First-principles data

Within r2SCAN+rVV10, the (111) surface of In11S16 [P-4m2] is found to have a surface energy of 0.50 J/m².
The (111) surface plane of elpasolite YNaRb₂F₆ (top layer a half layer of Na, then RbF₃) was studied in r2SCAN, where its surface energy equals 0.46 J/m².
Within r2SCAN, the (311) surface plane of Rh₇Nb [Fm3̄m, #225] is found to have a surface energy of 2.67 J/m².
The (101̄1) surface plane of In₂Ta₃Se₆ [R32, #155] (d_slab = 10.1 Å) was studied in PBEsol, where its surface energy equals 1.01 J/m².